Calculated properties

MnZnSb (space group P21/m) was studied in DFT (r2SCAN), where its ⟨V_Bader⟩(Mn) equals 13.0 Å3, its ⟨V_Bader⟩(Zn) equals 15.7 Å3 and its ⟨V_Bader⟩(Sb) equals 28.1 Å3.

Within DFT (r2SCAN), YCuSi (space group P-6m2) is found to have a ⟨V_Bader⟩(Y) of 15.6 Å3, a ⟨V_Bader⟩(Cu) of 18.6 Å3 and a ⟨V_Bader⟩(Si) of 22.3 Å3.

SrMn2S4 (space group Fdd2) was studied in DFT (r2SCAN), where its ⟨V_Bader⟩(Sr) equals 18.2 Å3, its ⟨V_Bader⟩(Mn) equals 11.7 Å3 and its ⟨V_Bader⟩(S) equals 28.2 Å3.

Bi2In2Sr (space group #63) was studied in r2SCAN+rVV10, where its ⟨V_Bader⟩(Sr) equals 20.7 Å3, its ⟨V_Bader⟩(In) equals 26.9 Å3 and its ⟨V_Bader⟩(Bi) equals 40.0 Å3.

Within r2SCAN+rVV10, C14H12FNO2 (space group #7) is found to have a ⟨V_Bader⟩(C) of 10.1 Å3, a ⟨V_Bader⟩(H) of 5.9 Å3, a ⟨V_Bader⟩(O) of 15.8 Å3, a ⟨V_Bader⟩(N) of 15.7 Å3 and a ⟨V_Bader⟩(F) of 15.9 Å3.

Within DFT (r2SCAN), NiUS3 (space group Pnma) is found to have a ⟨V_Bader⟩(Ni) of 10.9 Å3, a ⟨V_Bader⟩(U) of 18.4 Å3 and a ⟨V_Bader⟩(S) of 21.3 Å3.

Within DFT (r2SCAN), BiSi2Zr5 (space group #140) is found to have a ⟨V_Bader⟩(Zr) of 17.6 Å3, a ⟨V_Bader⟩(Si) of 22.5 Å3 and a ⟨V_Bader⟩(Bi) of 32.4 Å3.

Within r2SCAN+rVV10, C6H20Br2N2O2 (space group P-1) is found to have a ⟨V_Bader⟩(C) of 8.4 Å3, a ⟨V_Bader⟩(H) of 4.6 Å3, a ⟨V_Bader⟩(O) of 18.6 Å3, a ⟨V_Bader⟩(N) of 8.8 Å3 and a ⟨V_Bader⟩(Br) of 39.9 Å3.

Within r2SCAN+rVV10, Ag2Rb2SSe3Zr (space group #1) is found to have a ⟨V_Bader⟩(Rb) of 28.8 Å3, a ⟨V_Bader⟩(Ag) of 23.0 Å3, a ⟨V_Bader⟩(Zr) of 14.6 Å3, a ⟨V_Bader⟩(Se) of 36.3 Å3 and a ⟨V_Bader⟩(S) of 32.4 Å3.

Within DFT (r2SCAN), Mg4RhZn (space group I4/mcm) is found to have a ⟨V_Bader⟩(Mg) of 9.3 Å3, a ⟨V_Bader⟩(Rh) of 43.6 Å3 and a ⟨V_Bader⟩(Zn) of 33.5 Å3.

Ba2InS5Sc (space group #36) was studied in r2SCAN+rVV10, where its ⟨V_Bader⟩(Ba) equals 25.6 Å3, its ⟨V_Bader⟩(Sc) equals 10.7 Å3, its ⟨V_Bader⟩(In) equals 17.9 Å3 and its ⟨V_Bader⟩(S) equals 30.0 Å3.

S4SnSr3 (space group #25) was studied in r2SCAN+rVV10, where its ⟨V_Bader⟩(Sr) equals 18.7 Å3, its ⟨V_Bader⟩(Sn) equals 24.4 Å3 and its ⟨V_Bader⟩(S) equals 33.3 Å3.

dolerophanite (copper oxysulfate) was studied in DFT (r2SCAN), where its ⟨V_Bader⟩(Cu) equals 10.3 Å3, its ⟨V_Bader⟩(S) equals 3.5 Å3 and its ⟨V_Bader⟩(O) equals 14.0 Å3.

Within DFT (r2SCAN), NiSiZr4 (space group #124) is found to have a ⟨V_Bader⟩(Zr) of 18.4 Å3, a ⟨V_Bader⟩(Ni) of 18.8 Å3 and a ⟨V_Bader⟩(Si) of 21.5 Å3.

Within DFT (r2SCAN), PrCo2Ga8 (space group Pbam) is found to have a ⟨V_Bader⟩(Pr) of 20.2 Å3, a ⟨V_Bader⟩(Co) of 13.4 Å3 and a ⟨V_Bader⟩(Ga) of 16.2 Å3.

CoFeHf2In2Ir2 (space group #115) was studied in DFT (r2SCAN), where its ⟨V_Bader⟩(Hf) equals 12.9 Å3, its ⟨V_Bader⟩(Fe) equals 14.0 Å3, its ⟨V_Bader⟩(Co) equals 14.1 Å3, its ⟨V_Bader⟩(Ir) equals 22.9 Å3 and its ⟨V_Bader⟩(In) equals 15.8 Å3.

Within DFT (r2SCAN), Ga8In6Mg (space group #148) is found to have a ⟨V_Bader⟩(Mg) of 6.8 Å3, a ⟨V_Bader⟩(In) of 24.9 Å3 and a ⟨V_Bader⟩(Ga) of 21.2 Å3.

Cu3B6O12·H2O (space group Fdd2) was studied in r2SCAN+U, where its ⟨V_Bader⟩(Cu) equals 10.4 Å3, its ⟨V_Bader⟩(H) equals 2.1 Å3, its ⟨V_Bader⟩(B) equals 1.1 Å3 and its ⟨V_Bader⟩(O) equals 11.3 Å3.

Within DFT (r2SCAN), GeHfRh2 (space group #139) is found to have a ⟨V_Bader⟩(Rh) of 17.1 Å3, a ⟨V_Bader⟩(Hf) of 12.0 Å3 and a ⟨V_Bader⟩(Ge) of 15.0 Å3.

Within DFT (r2SCAN), AlCu5 (space group #189) is found to have a ⟨V_Bader⟩(Cu) of 12.8 Å3 and a ⟨V_Bader⟩(Al) of 6.9 Å3.

Ba6Nb4O18Sn (space group #166) was studied in DFT (r2SCAN), where its ⟨V_Bader⟩(Ba) equals 21.7 Å3, its ⟨V_Bader⟩(Sn) equals 9.7 Å3, its ⟨V_Bader⟩(Nb) equals 9.2 Å3 and its ⟨V_Bader⟩(O) equals 13.3 Å3.

Within DFT (r2SCAN), Mo5Ti4V2 (space group #2) is found to have a ⟨V_Bader⟩(Ti) of 11.3 Å3, a ⟨V_Bader⟩(V) of 14.1 Å3 and a ⟨V_Bader⟩(Mo) of 19.3 Å3.

Within r2SCAN+rVV10, BrCl2ScY (space group #12) is found to have a ⟨V_Bader⟩(Y) of 17.8 Å3, a ⟨V_Bader⟩(Sc) of 20.0 Å3, a ⟨V_Bader⟩(Br) of 32.7 Å3 and a ⟨V_Bader⟩(Cl) of 29.2 Å3.

AgIrMg5 (space group #123) was studied in DFT (r2SCAN), where its ⟨V_Bader⟩(Mg) equals 7.4 Å3, its ⟨V_Bader⟩(Ir) equals 57.2 Å3 and its ⟨V_Bader⟩(Ag) equals 42.9 Å3.